First-principles data

1. Ag$_2$Hg$_3$I$_8$ (silver mercury iodide) [P$\bar{4}$2m, #111]: HSE06 hybrid DFT theoretical least direct gap 2.29 eV
2. RbBi$_2$Br$_7$ (rubidium bismuth bromide) [P$\bar{1}$, #2]: HSE06 hybrid DFT theoretical least direct gap 3.74 eV, theoretical band gap with spin-orbit coupling 2.88 eV